Simulation summary

LaP5 (P21/m) was studied in r2SCAN shifted to the HSE06 gap, where its index of refraction at 589 nm almost perpendicular to the ab-plane equals 3.79, its index of refraction along b at a wavelength of 589 nm equals 3.83 and its n (λ = 589 nm, E at 4° to a) equals 3.91.
Rb₂Ba₂IrO₆ (C2/m) was studied in r2SCAN shifted to the HSE06 gap, where its index of refraction at 589 nm for light polarized perpendicular to the ab-plane equals 2.13, its refractive index at 589 nm in a direction 22° from the b axis equals 2.31 and its n (λ = 589 nm, E at 22° to a) equals 2.39.